{"compound": "cubic triiron aluminide", "space_group": "No. 225", "method": "HSE06 hybrid DFT", "magnetization M [μB/atom]": 2.04, "expt.": "saturation moment per atom 1.3 μB"}
{"compound": "tetragonal ScMnAl₅", "space_group": "No. 123", "method": "r2SCAN meta-GGA", "average Sc Bader charge [e]": 1.33, "average Mn Bader charge [e]": -2.42, "average Al Bader charge [e]": 0.22}
{"compound": "tetragonal LiLaSbH", "space_group": "No. 129", "method": "r2SCAN meta-GGA", "Li-site V_zz [×10²¹ V/m²]": -0.037, "asymmetry parameter η of the Li EFG tensor": 0.00, "magnitude of C_Q(Li) [MHz]": 0.036, "highest nuclear quadrupole resonance frequency of lithium [MHz]": 0.018, "La-site V_zz [×10²¹ V/m²]": 7.72, "asymmetry parameter η of the La EFG tensor": 0.00}
{"compound": "orthorhombic holmium(III) sulfide", "space_group": "No. 62", "method": "r2SCAN meta-GGA", "elastic tensor component C44 [GPa]": 56.7, "elastic tensor component C55 [GPa]": 47.9, "elastic tensor component C66 [GPa]": 44.5}